Computed values

Q: What does r2SCAN meta-GGA give for NiPd3Ge4 (Pm)?
A: The σ$_{abs}$/V for a small spherical nanoparticle in water at λ = 400–700 nm is 14 μm²/μm³ and the σ$_{abs}$/V for a small spherical nanoparticle in water at λ = 700–1350 nm is 5.5 μm²/μm³.

Q: What does r2SCAN meta-GGA give for ordered BaIn$_{0.5}$Ga$_{1.5}$Sn$_{2}$ (P$\bar{4}$m2, #115)?
A: The σ$_{abs}$/V for a small spherical nanoparticle in water at λ = 400–700 nm is 11 μm²/μm³ and the σ$_{abs}$/V for a small spherical nanoparticle in water at λ = 700–1350 nm is 4.6 μm²/μm³.

Task: estimate the r2SCAN meta-GGA result for CaAu$_{10}$Al$_{2}$ (Fmmm, #69).
Answer: σ$_{abs}$/V for a small spherical nanoparticle in water at λ = 400–700 nm 22 μm²/μm³ and σ$_{abs}$/V for a small spherical nanoparticle in water at λ = 700–1350 nm 3.1 μm²/μm³

Task: estimate the r2SCAN meta-GGA result for Ga$_{3}$Ge (Pm$\bar{3}$m, #221).
Answer: σ$_{abs}$/V for a small spherical nanoparticle in water at λ = 400–700 nm 2.5 μm²/μm³ and σ$_{abs}$/V for a small spherical nanoparticle in water at λ = 700–1350 nm 0.70 μm²/μm³

Q: What does r2SCAN meta-GGA give for Pd$_{8}$Zn$_{3}$As$_{2}$ (Cmmm, #65)?
A: The σ$_{abs}$/V for a small spherical nanoparticle in water at λ = 400–700 nm is 19 μm²/μm³ and the σ$_{abs}$/V for a small spherical nanoparticle in water at λ = 700–1350 nm is 4.6 μm²/μm³.

Q: What does r2SCAN meta-GGA give for Ti$_{4}$ZnC$_{2}$Sb (P$\bar{6}$m2, #187)?
A: The σ$_{abs}$/V for a small spherical nanoparticle in water at λ = 400–700 nm is 17 μm²/μm³ and the σ$_{abs}$/V for a small spherical nanoparticle in water at λ = 700–1350 nm is 5.3 μm²/μm³.

Q: What does r2SCAN meta-GGA give for Zr$_{3}$Rh$_{2}$Pd (Cmmm, #65)?
A: The σ$_{abs}$/V for a small spherical nanoparticle in water at λ = 400–700 nm is 21 μm²/μm³ and the σ$_{abs}$/V for a small spherical nanoparticle in water at λ = 700–1350 nm is 5.1 μm²/μm³.

Task: estimate the r2SCAN+rVV10 result for ordered Sr$_{0.5}$Ca$_{1.5}$Pd (C2/m, #12).
Answer: σ$_{abs}$/V for a small spherical nanoparticle in water at λ = 400–700 nm 45 μm²/μm³ and σ$_{abs}$/V for a small spherical nanoparticle in water at λ = 700–1350 nm 7.4 μm²/μm³

Q: What does r2SCAN meta-GGA give for Cu3NbO4 (I-42m)?
A: The σ$_{abs}$/V for a small spherical nanoparticle in water at λ = 400–700 nm is 12 μm²/μm³ and the σ$_{abs}$/V for a small spherical nanoparticle in water at λ = 700–1350 nm is 0.89 μm²/μm³.

Task: estimate the r2SCAN+rVV10 result for Ba$_{2}$AuBi$_{2}$ (C2/m, #12).
Answer: σ$_{abs}$/V for a small spherical nanoparticle in water at λ = 400–700 nm 15 μm²/μm³ and σ$_{abs}$/V for a small spherical nanoparticle in water at λ = 700–1350 nm 3.5 μm²/μm³

Task: estimate the r2SCAN meta-GGA result for CaFeAl9 (P63/mmc).
Answer: σ$_{abs}$/V for a small spherical nanoparticle in water at λ = 400–700 nm 8.8 μm²/μm³ and σ$_{abs}$/V for a small spherical nanoparticle in water at λ = 700–1350 nm 3.3 μm²/μm³

Q: What does r2SCAN meta-GGA give for MgRhAu$_{2}$ (P4/mmm, #123)?
A: The σ$_{abs}$/V for a small spherical nanoparticle in water at λ = 400–700 nm is 18 μm²/μm³ and the σ$_{abs}$/V for a small spherical nanoparticle in water at λ = 700–1350 nm is 5.4 μm²/μm³.

Q: What does r2SCAN meta-GGA give for SrScAu2 (P4/mmm)?
A: The σ$_{abs}$/V for a small spherical nanoparticle in water at λ = 400–700 nm is 24 μm²/μm³ and the σ$_{abs}$/V for a small spherical nanoparticle in water at λ = 700–1350 nm is 8.6 μm²/μm³.

Q: What does r2SCAN meta-GGA give for Ta$_{2}$RhC (R$\bar{3}$m, #166)?
A: The σ$_{abs}$/V for a small spherical nanoparticle in water at λ = 400–700 nm is 13 μm²/μm³ and the σ$_{abs}$/V for a small spherical nanoparticle in water at λ = 700–1350 nm is 4.6 μm²/μm³.

Q: What does r2SCAN meta-GGA give for Ca$_{2}$B$_{5}$ (C2/c, #15)?
A: The σ$_{abs}$/V for a small spherical nanoparticle in water at λ = 400–700 nm is 21 μm²/μm³ and the σ$_{abs}$/V for a small spherical nanoparticle in water at λ = 700–1350 nm is 11 μm²/μm³.

Task: estimate the r2SCAN meta-GGA result for DyNi2P2 (No. 139).
Answer: σ$_{abs}$/V for a small spherical nanoparticle in water at λ = 400–700 nm 16 μm²/μm³ and σ$_{abs}$/V for a small spherical nanoparticle in water at λ = 700–1350 nm 6.0 μm²/μm³

Q: What does r2SCAN meta-GGA give for PtAuZn2 (P4/mmm)?
A: The σ$_{abs}$/V for a small spherical nanoparticle in water at λ = 400–700 nm is 23 μm²/μm³ and the σ$_{abs}$/V for a small spherical nanoparticle in water at λ = 700–1350 nm is 2.8 μm²/μm³.

Task: estimate the r2SCAN+rVV10 result for InSn$_{2}$Bi (P4/mmm, #123).
Answer: σ$_{abs}$/V for a small spherical nanoparticle in water at λ = 400–700 nm 6.3 μm²/μm³ and σ$_{abs}$/V for a small spherical nanoparticle in water at λ = 700–1350 nm 1.5 μm²/μm³

Task: estimate the r2SCAN+rVV10 result for RbHgSnTe3 (Cmcm).
Answer: σ$_{abs}$/V for a small spherical nanoparticle in water at λ = 400–700 nm 8.0 μm²/μm³ and σ$_{abs}$/V for a small spherical nanoparticle in water at λ = 700–1350 nm 3.7 μm²/μm³

Task: estimate the r2SCAN meta-GGA result for Sr$_{2}$Au$_{3}$Al$_{4}$Sn (P$\bar{4}$m2, #115).
Answer: σ$_{abs}$/V for a small spherical nanoparticle in water at λ = 400–700 nm 20 μm²/μm³ and σ$_{abs}$/V for a small spherical nanoparticle in water at λ = 700–1350 nm 6.1 μm²/μm³

Q: What does r2SCAN meta-GGA give for FeIrAl$_{2}$ (Fm$\bar{3}$m, #225)?
A: The σ$_{abs}$/V for a small spherical nanoparticle in water at λ = 400–700 nm is 19 μm²/μm³ and the σ$_{abs}$/V for a small spherical nanoparticle in water at λ = 700–1350 nm is 5.5 μm²/μm³.

Task: estimate the r2SCAN meta-GGA result for ScIrH$_{3}$ (Cmcm, #63).
Answer: σ$_{abs}$/V for a small spherical nanoparticle in water at λ = 400–700 nm 10 μm²/μm³ and σ$_{abs}$/V for a small spherical nanoparticle in water at λ = 700–1350 nm 3.2 μm²/μm³

Q: What does r2SCAN meta-GGA give for CaRh$_{2}$As$_{2}$ (I4/mmm, #139)?
A: The σ$_{abs}$/V for a small spherical nanoparticle in water at λ = 400–700 nm is 20 μm²/μm³ and the σ$_{abs}$/V for a small spherical nanoparticle in water at λ = 700–1350 nm is 5.9 μm²/μm³.

Q: What does r2SCAN meta-GGA give for Ca$_{2}$IrInC (P4/mmm, #123)?
A: The σ$_{abs}$/V for a small spherical nanoparticle in water at λ = 400–700 nm is 21 μm²/μm³ and the σ$_{abs}$/V for a small spherical nanoparticle in water at λ = 700–1350 nm is 7.8 μm²/μm³.